Simulation summary

With SevenNet-l3i5 (machine-learned potential), we obtain for MgAg4Ge (space group P-6m2, no. 187) a unit-cell volume of 110.2 Å³ and a number of atoms in the cell of 6.
With DFT (PBEsol), we obtain for In3Cd (space group P6_3/mmc, no. 194) a unit-cell volume (8 atoms) of 200.1 Å³.
With DFT (PBEsol), we obtain for Ti2PbBaO6 (space group P4/mmm, no. 123) a unit-cell volume (Z = 1) of 122.8 Å³.
Calculations on CoAs2 (space group Fm-3m) with r2SCAN meta-GGA yield a unit-cell volume (12 atoms) of 188.2 Å³.
Calculations on anatase-type zirconium dioxide (space group I4_1/amd, no. 141) with DFT (PBE) yield a unit-cell volume of 175.1 Å³ and a number of formula units Z of 4.
With EAM (force field), we obtain for AgTi2 (space group I4/mmm, no. 139) a unit-cell volume of 107.4 Å³ and a number of formula units Z of 2.
With DFT (PBEsol), we obtain for FeCo5Ge2 (space group I4/mmm) a unit-cell volume of 176.1 Å³ and a number of formula units Z of 2.
With DFT-LDA, we obtain for NbAlF3 (space group Pm-3m) a unit-cell volume of 72.41 Å³ and a number of atoms in the cell of 5.
Calculations on AgSrAsO4 (space group Cmcm, no. 63) with Hartree-Fock yield a unit-cell volume of 448.5 Å³, a number of formula units Z of 4 and a volume per atom of 16.02 Å³.
With HSE06 hybrid DFT, we obtain for CsLiGeF6 (space group P312) a unit-cell volume of 154.2 Å³ and a number of formula units Z of 1.
With r2SCAN meta-GGA, we obtain for Mg8Ir2Au (space group C2/m) a unit-cell volume of 397.5 Å³, a number of atoms in the cell of 22 and a volume per atom of 18.07 Å³.
With DFT (PBEsol), we obtain for Ge2N2O (space group Cmc2_1, no. 36) a unit-cell volume of 279.4 Å³ and a number of formula units Z of 4.
Calculations on magnesium sulfide (space group F-43m, no. 216) with DFT-LDA yield a unit-cell volume of 179.5 Å³, a number of formula units Z of 4 and a volume per atom of 22.43 Å³.
With HSE06 hybrid DFT, we obtain for Sn2Ag (space group P6_3/mmc, no. 194) a unit-cell volume (Z = 2) of 144.0 Å³ and a volume per atom of 24.00 Å³.
Calculations on Zr8Hf7CuO32 (space group I-42m, no. 121) with r2SCAN meta-GGA yield a unit-cell volume of 1062 Å³ and a number of atoms in the cell of 96.
With r2SCAN meta-GGA, we obtain for Ni4AgF12 (space group Pnnn, no. 48) a unit-cell volume of 417.2 Å³ and a number of atoms in the cell of 34.